DFT results

r²SCAN+rVV10 gives hexagonal NbN(10$\bar{1}$0)/cubic TiN(100) an interface separation energy of 3.80 J m-2, a shortest nearest-neighbor distance across the interface of 2.01 Å and a work function of the film minus that of the substrate of 2.64 eV. r²SCAN+rVV10 predicts that Fm-3m Li2Te(110) on Fm-3m BaS(100), fit 2 has an interface separation energy of 0.421 J m-2, a shortest nearest-neighbor distance across the interface of 2.36 Å and an interface dipole Δ of 0.808 eV. r²SCAN+rVV10 gives cubic LuRh$_{2}$(111)/trigonal TiSe$_{2}$(0001) an interface separation energy of 2.16 J m-2, a shortest nearest-neighbor distance across the interface of 2.40 Å and a work function of the film minus that of the substrate of -1.65 eV. r²SCAN+rVV10 predicts that cubic BN(100)/tetragonal Ba$_{3}$SiO$_{5}$(001) has an interface separation energy of 2.47 J m-2, a shortest nearest-neighbor distance across the interface of 1.43 Å and an interface dipole Δ of 5.78 eV. r²SCAN+rVV10 predicts that orthorhombic Bi$_{2}$MoO$_{6}$(100)/cubic MgAl$_{2}$O$_{4}$(110) has an interface separation energy of 1.88 J m-2, a shortest nearest-neighbor distance across the interface of 1.83 Å and an interface dipole Δ of 0.18 eV. r²SCAN+rVV10 gives NiAl(110)/Sr-terminated SrZrO$_{3}$(101) (remark: this method failed a lab check: a work of adhesion's change between two substrates) a work of interfacial separation per unit area of 1.51 J m-2, a metal–substrate work of adhesion W$_{a}$ (not exceeding 2σ_metal) of 1.51 J m-2 and a contact angle of 104 degrees. r²SCAN+rVV10 predicts that two-layer HfTe$_{2}$ (remark: this method failed a lab check: work of separation) has a separation work of 0.309 J m-2. r²SCAN+rVV10 predicts that tetragonal Hf$_{3}$Te$_{2}$(001)/cubic TiN(100) has an interface separation energy of 0.647 J m-2, a shortest nearest-neighbor distance across the interface of 3.11 Å and a work function of the film minus that of the substrate of 1.33 eV. r²SCAN+rVV10 gives Pm-3m HoMg(110) on Im-3m Ta(110) an interface separation energy of 3.06 J m-2, a shortest nearest-neighbor distance across the interface of 3.00 Å and a work function of the film minus that of the substrate of -1.23 eV. r²SCAN+rVV10 gives cubic CoSi$_{2}$(111)/rhombohedral RbLuSe$_{2}$(10$\bar{1}$4) (remark: this method failed a lab check: work of separation) an interface separation energy of 0.69 J m-2. r²SCAN+rVV10 predicts that trigonal La$_{2}$O$_{2}$S(01$\bar{1}$1)/cubic Si(110), fit 2 has an interface separation energy of 1.50 J m-2, a shortest nearest-neighbor distance across the interface of 1.69 Å and an interface dipole Δ of -1.95 eV. r²SCAN+rVV10 gives Pd(001)/GaPO$_{4}$(01$\bar{1}$2) (remark: this method failed a lab check: a work of adhesion's change between two substrates) a work of interfacial separation per unit area of 0.92 J m-2, a metal–substrate work of adhesion W$_{a}$ (not exceeding 2σ_metal) of 0.92 J m-2 and a contact angle of 124 degrees. r²SCAN+rVV10 predicts that orthorhombic Cu$_{3}$Sn(021)/rhombohedral GeSb$_{2}$Te$_{4}$(0001) (remark: this method failed a lab check: work of separation) has an interface separation energy of 0.59 J m-2. r²SCAN+rVV10 gives tetragonal Zr$_{9}$S$_{2}$(001)/trigonal ZrSe$_{2}$(0001) (remark: this method failed a lab check: work of separation) an interface separation energy of 1.93 J m-2. r²SCAN+rVV10 predicts that Fd-3m YNi2(110) on I4/mmm TiGa3(101) has an interface separation energy of 3.65 J m-2, a shortest nearest-neighbor distance across the interface of 2.31 Å and a work function of the film minus that of the substrate of -0.43 eV. r²SCAN+rVV10 predicts that cubic Ba$_{2}$MgWO$_{6}$(100)/monoclinic Al$_{2}$O$_{3}$(100) has an interface separation energy of 1.92 J m-2, a shortest nearest-neighbor distance across the interface of 1.96 Å and an interface dipole Δ of -0.86 eV. r²SCAN+rVV10 gives cubic TiC(100)/cubic LuMg(100) an interface separation energy of 2.46 J m-2, a shortest nearest-neighbor distance across the interface of 2.27 Å and a work function of the film minus that of the substrate of 1.44 eV. r²SCAN+rVV10 gives orthorhombic AlInN$_{2}$(010) [wurtzite (10-10)]/trigonal Se(10$\bar{1}$0) an interface separation energy of 0.99 J m-2, a shortest nearest-neighbor distance across the interface of 1.81 Å and an interface dipole Δ of -0.34 eV. r²SCAN+rVV10 gives R-3m TlBiS2(10-14) on Fm-3m PbS(100) an interface separation energy of 0.728 J m-2, a shortest nearest-neighbor distance across the interface of 2.88 Å and an interface dipole Δ of -0.128 eV. r²SCAN+rVV10 gives tetragonal RbN$_{3}$(112)/tetragonal CuGaTe$_{2}$(110) an interface separation energy of 0.435 J m-2, a shortest nearest-neighbor distance across the interface of 2.08 Å and an interface dipole Δ of -2.15 eV. r²SCAN+rVV10 predicts that tetragonal Nb$_{4}$O$_{5}$(100)/tetragonal AgAlS$_{2}$(110) (remark: this method failed a lab check: work of separation) has an interface separation energy of 1.83 J m-2. r²SCAN+rVV10 gives F-43m Li2AgSb(110) on I-42d CuInSe2(110) an interface separation energy of 0.724 J m-2, a shortest nearest-neighbor distance across the interface of 2.45 Å and an interface dipole Δ of -1.30 eV. r²SCAN+rVV10 gives cubic Dy$_{2}$O$_{3}$(110)/tetragonal Ga$_{2}$AsP(112) [zincblende (110)] an interface separation energy of 1.55 J m-2, a shortest nearest-neighbor distance across the interface of 1.90 Å and an interface dipole Δ of -2.51 eV. r²SCAN+rVV10 predicts that hexagonal YGa$_{2}$(11$\bar{2}$0)/triclinic Fe$_{3}$Al$_{2}$Si$_{3}$(001) (remark: this method failed a lab check: work of separation) has an interface separation energy of 2.85 J m-2.